First-principles data

[r²SCAN] MnPt6Ta (P4/mmm): unit cell volume = 122.7 Å³, number of atoms in the cell = 8
[HSE06+D3] CsTe3TmZn (Cmcm): conventional cell volume = 795.1 Å³, number of atoms in the cell = 24
[revPBE+D3(BJ)] Al3As2Sb (P3m1): unit-cell volume = 144.9 Å³, number of formula units Z = 1, volume per atom = 24.14 Å³
[r²SCAN] Sb4Si3 (Fd-3m): unit cell volume (Z = 8) = 1466 Å³
[r²SCAN] ZnGaON (P3m1): unit cell volume = 374.4 Å³, number of atoms in the cell = 32, volume per atom = 11.70 Å³
[r²SCAN] Pd4RhSc5 (P4/mmm): unit cell volume (Z = 1) = 175.9 Å³, volume per atom = 17.59 Å³
[MACE-MPA-0 (machine-learned potential)] φ-AgIn2 (I4/mcm): volume of the unit cell (12 atoms) = 279.5 Å³, volume per atom = 23.29 Å³
[PET-OMAD-S (machine-learned potential)] hexagonal-diamond Ge (P6_3/mmc): cell volume V = 91.08 Å³, number of atoms in the cell = 4, volume per atom = 22.77 Å³
[GGA-PBEsol] SiSn3 (P-4m2): unit-cell volume (4 atoms) = 122.9 Å³, volume per atom = 30.73 Å³
[r²SCAN+U] La3Mn4CmO12 (Pm): conventional cell volume (20 atoms) = 243.0 Å³
[PET-OMat-S (machine-learned potential)] Cu2Ge2Sr (I4/mmm): unit cell volume = 188.1 Å³, number of formula units Z = 2
[rev-vdW-DF2] Mn2P2S3Te3 (Cm): cell volume = 473.5 Å³, number of formula units Z = 2
[PET-OMAD-S (machine-learned potential)] SnPbSi6 (R3m): unit cell volume (hexagonal axes) = 567.0 Å³, number of formula units Z = 3
[rVV10] Ti3TeO5 (P31m): volume of the unit cell (9 atoms) = 150.9 Å³
[revPBE0] beta-Br2Sr: unit cell volume (12 atoms) = 421.6 Å³, volume per atom = 35.14 Å³
[r²SCAN] Au2NSr4 (I4/mmm): volume of the unit cell = 412.7 Å³, number of atoms in the cell = 14
[r²SCAN+U] Li3Ni4O8 (C2/m): volume of the unit cell (30 atoms) = 263.1 Å³, volume per atom = 8.770 Å³
[r²SCAN-L] Heusler Co2GaMn: cell volume (16 atoms) = 183.6 Å³
[r²SCAN] Ba3Hf4O12Sr (Im-3m): conventional cell volume = 576.4 Å³, number of formula units Z = 2, volume per atom = 14.41 Å³
[r²SCAN+D3(BJ)-ATM] Bi2O7Si2 (C2/m): unit cell volume = 302.4 Å³, number of atoms in the cell = 22, volume per atom = 13.75 Å³
[PET-MAD-S 1.6 (machine-learned potential)] GaIn2P2Sb (P3m1): cell volume V (Z = 1) = 159.7 Å³, volume per atom = 26.62 Å³
[r²SCAN] CdGeLi2Se2Te2 (Fmm2): unit-cell volume = 886.3 Å³, number of formula units Z = 4
[r²SCAN] BCsK2O3 (Pmmn): unit-cell volume = 255.9 Å³, number of atoms in the cell = 14
[revPBE+D3] monoclinic Li2O3Zr: unit cell volume = 235.7 Å³, number of atoms in the cell = 24